Simulation summary

Compound	Space group	System	Functional	Remark	Result
Ca<sub>4</sub>Cu<sub>3</sub>Zn<sub>2</sub>P<sub>5</sub>	P6<sub>3</sub>/mmc	p-type carriers	HSE06 with spin–orbit coupling	-	thermoelectric power at 600 K and a carrier density of 1e+18 cm⁻³ 458 uV/K; thermoelectric power at 600 K and a carrier density of 1e+19 cm⁻³ 296 uV/K; thermoelectric power at 600 K and a carrier density of 1e+20 cm⁻³ 106 uV/K
Ca3Si9B36C	R3m	electrons	HSE06 with spin–orbit coupling	-	thermoelectric power at 600 K and a carrier density of 1e+18 cm⁻³ -551 uV/K; thermoelectric power at 600 K and a carrier density of 1e+19 cm⁻³ -353 uV/K; thermoelectric power at 600 K and a carrier density of 1e+20 cm⁻³ -164 uV/K; thermoelectric power at 600 K and a carrier density of 1e+21 cm⁻³ -49 uV/K
Zn<sub>2</sub>Ge<sub>3</sub>O<sub>8</sub>	C2/m	mobile electrons	HSE06 with spin–orbit coupling	-	thermoelectric power at 600 K and a carrier density of 1e+18 cm⁻³ -429 uV/K; thermoelectric power at 600 K and a carrier density of 1e+19 cm⁻³ -236 uV/K; thermoelectric power at 600 K and a carrier density of 1e+20 cm⁻³ -83 uV/K
Rb<sub>2</sub>Pb(SeO<sub>4</sub>)<sub>2</sub>	R-3m	mobile electrons	r2SCAN with spin–orbit coupling	-	thermoelectric power at 600 K and a carrier density of 1e+18 cm⁻³ -602 uV/K; thermoelectric power at 600 K and a carrier density of 1e+19 cm⁻³ -405 uV/K; thermoelectric power at 600 K and a carrier density of 1e+20 cm⁻³ -216 uV/K; thermoelectric power at 600 K and a carrier density of 1e+21 cm⁻³ -77 uV/K
Ba<sub>2</sub>PN<sub>3</sub>	P-1	p-type carriers	HSE06 with spin–orbit coupling	-	thermoelectric power at 600 K and a carrier density of 1e+18 cm⁻³ 736 uV/K; thermoelectric power at 600 K and a carrier density of 1e+19 cm⁻³ 538 uV/K; thermoelectric power at 600 K and a carrier density of 1e+20 cm⁻³ 342 uV/K; thermoelectric power at 600 K and a carrier density of 1e+21 cm⁻³ 157 uV/K
SrGe2O5	C2/c	holes	HSE06 with spin–orbit coupling	-	thermoelectric power at 600 K and a carrier density of 1e+18 cm⁻³ 781 uV/K; thermoelectric power at 600 K and a carrier density of 1e+19 cm⁻³ 582 uV/K; thermoelectric power at 600 K and a carrier density of 1e+20 cm⁻³ 384 uV/K; thermoelectric power at 600 K and a carrier density of 1e+21 cm⁻³ 187 uV/K
Cs<sub>3</sub>TiF<sub>7</sub>	P4/mbm	mobile electrons	HSE06 with spin–orbit coupling	The electrons are so heavy that they may hop rather than move in bands, which the calculation assumes	thermoelectric power at 600 K and a carrier density of 1e+18 cm⁻³ -858 uV/K; thermoelectric power at 600 K and a carrier density of 1e+19 cm⁻³ -659 uV/K; thermoelectric power at 600 K and a carrier density of 1e+20 cm⁻³ -461 uV/K; thermoelectric power at 600 K and a carrier density of 1e+21 cm⁻³ -260 uV/K
Mg<sub>2</sub>TaN<sub>3</sub>	C2/c	p-type carriers	r2SCAN with spin–orbit coupling	-	thermoelectric power at 600 K and a carrier density of 1e+18 cm⁻³ 543 uV/K; thermoelectric power at 600 K and a carrier density of 1e+19 cm⁻³ 346 uV/K; thermoelectric power at 600 K and a carrier density of 1e+20 cm⁻³ 165 uV/K; thermoelectric power at 600 K and a carrier density of 1e+21 cm⁻³ 73 uV/K
K<sub>3</sub>HSe<sub>2</sub>O<sub>8</sub>	C2/c	mobile electrons	r2SCAN with spin–orbit coupling	-	thermoelectric power at 600 K and a carrier density of 1e+18 cm⁻³ -518 uV/K; thermoelectric power at 600 K and a carrier density of 1e+19 cm⁻³ -322 uV/K; thermoelectric power at 600 K and a carrier density of 1e+20 cm⁻³ -144 uV/K
Ag<sub>2</sub>TiF<sub>6</sub>	P-31m	mobile electrons	r2SCAN with spin–orbit coupling	The electrons are so heavy that they may hop rather than move in bands, which the calculation assumes	thermoelectric power at 600 K and a carrier density of 1e+18 cm⁻³ -876 uV/K; thermoelectric power at 600 K and a carrier density of 1e+19 cm⁻³ -678 uV/K; thermoelectric power at 600 K and a carrier density of 1e+20 cm⁻³ -480 uV/K; thermoelectric power at 600 K and a carrier density of 1e+21 cm⁻³ -280 uV/K
AgInZrS<sub>4</sub>	Imma	mobile electrons	HSE06 with spin–orbit coupling	-	thermoelectric power at 600 K and a carrier density of 1e+18 cm⁻³ -478 uV/K; thermoelectric power at 600 K and a carrier density of 1e+19 cm⁻³ -284 uV/K; thermoelectric power at 600 K and a carrier density of 1e+20 cm⁻³ -124 uV/K; thermoelectric power at 600 K and a carrier density of 1e+21 cm⁻³ -78 uV/K
SrAl<sub>2</sub>O(BO<sub>3</sub>)<sub>2</sub>	R-3c	mobile electrons	HSE06 with spin–orbit coupling	-	thermoelectric power at 600 K and a carrier density of 1e+18 cm⁻³ -501 uV/K; thermoelectric power at 600 K and a carrier density of 1e+19 cm⁻³ -305 uV/K; thermoelectric power at 600 K and a carrier density of 1e+20 cm⁻³ -127 uV/K
Be<sub>4</sub>TeO<sub>7</sub>	F-43m	mobile electrons	r2SCAN with spin–orbit coupling	-	thermoelectric power at 600 K and a carrier density of 1e+18 cm⁻³ -446 uV/K; thermoelectric power at 600 K and a carrier density of 1e+19 cm⁻³ -252 uV/K; thermoelectric power at 600 K and a carrier density of 1e+20 cm⁻³ -93 uV/K
La<sub>3</sub>AgO<sub>6</sub>	P2/m	p-type carriers	r2SCAN with spin–orbit coupling	The undoped crystal's own electrons and holes change the coefficient by 10 μV/K or more up to 10¹⁸ per cm³ at 900 K, and the second set's often at heavier doping and lower temperature too. Those values hang on the gap, and on giving electrons and holes the same relaxation time. r2SCAN usually makes a gap too narrow. HSE06 gives these bands a gap of 2.47 eV	thermoelectric power at 600 K and a carrier density of 1e+18 cm⁻³ 754 uV/K; thermoelectric power at 600 K and a carrier density of 1e+19 cm⁻³ 556 uV/K; thermoelectric power at 600 K and a carrier density of 1e+20 cm⁻³ 360 uV/K; thermoelectric power at 600 K and a carrier density of 1e+21 cm⁻³ 178 uV/K
K2TiHF7	P21/m	electrons	r2SCAN with spin–orbit coupling	The electrons are so heavy that they may hop rather than move in bands, which the calculation assumes	thermoelectric power at 600 K and a carrier density of 1e+18 cm⁻³ -925 uV/K; thermoelectric power at 600 K and a carrier density of 1e+19 cm⁻³ -727 uV/K; thermoelectric power at 600 K and a carrier density of 1e+20 cm⁻³ -528 uV/K; thermoelectric power at 600 K and a carrier density of 1e+21 cm⁻³ -329 uV/K
rhombohedral BaBiO3	R-3	holes	r2SCAN with spin–orbit coupling	The undoped crystal's own electrons and holes change the coefficient by 10 μV/K or more up to 10¹⁸ per cm³ at 300 K, up to 10²⁰ at 600 K and up to 10²⁰ at 900 K, and the second set's often at heavier doping and lower temperature too. Those values, of which some even have their sign reversed, hang on the gap, and on giving electrons and holes the same relaxation time. r2SCAN usually makes a gap too narrow. HSE06 gives these bands a gap of 0.67 eV	thermoelectric power at 600 K and a carrier density of 1e+18 cm⁻³ -65 uV/K; thermoelectric power at 600 K and a carrier density of 1e+19 cm⁻³ 123 uV/K; thermoelectric power at 600 K and a carrier density of 1e+20 cm⁻³ 304 uV/K; thermoelectric power at 600 K and a carrier density of 1e+21 cm⁻³ 113 uV/K